Calculated properties

AgIn2PSe2 in I-4m2, biaxially strained by -1% in the (001) plane; DFT (r2SCAN); softest optical mode frequency at q = 0 (negative if unstable) 29.12 cm⁻¹
CaLa2PtO6 in P2_1/c, for T = 600 K; DFT (r2SCAN); third-order anharmonic force in classically sampled thermal configurations as a percent of the harmonic force 22; 100 × τ_4ph⁻¹/τ_total⁻¹ for heat-carrying modes 16; coherence contribution to lattice thermal conductivity in percent 28
SrHOF in P6_3mc, [1-100]–[11-20] shear strain: +1.5%; HSE06+BSE; EB of the lowest-lying direct exciton 1.223 eV; optical gap (lowest bright exciton) 5.381 eV; n(589 nm) with excitonic effects 1.655
Mg4PdAu2(0001) surface in R-3m, 21.9 Å slab; SOGGA; electronic density of states near the Fermi level (within about 0.2 eV) 0.352 states/eV per atom
Co8Au in I4/mmm; DFT (r2SCAN); interband contribution to ε2 at 3 eV 13; interband contribution to ε2 at 5 eV 4.4
MgCd3STe3 in R3m; DFT-PBEsol (remark: without LO-TO splitting); highest optical phonon frequency at Γ 281 cm⁻¹
ZrTi6C2N5 in Cm, -3% [010] uniaxial strain; DFT (r2SCAN); cell volume per atom 10 Å3/atom
Mo2CoNi in P4/mmm; DFT-PBEsol; electronic density of states near the Fermi level (within about 0.4 eV) 0.935 states/eV per atom; largest atomic spin magnetic moment 0.000 μ_B
Co4Ni in Immm, biaxially strained by +2.4% in the (100) plane; hybrid DFT (HSE06); cell volume per atom 12 Å3/atom
FrFeCr2O8 in P-3; r2SCAN+U; maximum integrated spin magnetization within an atomic sphere 4.00 μ_B
TaFeRuZn in F-43m; DFT (r2SCAN); mean atoms-in-molecules (AIM) basin volume for Ta 13.7 Å³; mean atoms-in-molecules (AIM) basin volume for Fe 12.7 Å³; mean atoms-in-molecules (AIM) basin volume for Ru 17.9 Å³; mean atoms-in-molecules (AIM) basin volume for Zn 11.7 Å³
BaSrInAsO6 in F-43m; DFT (r2SCAN); softest optical mode frequency at q = 0 (negative if unstable) -65.05 cm⁻¹; birefringence Δn (ne − no) 0.000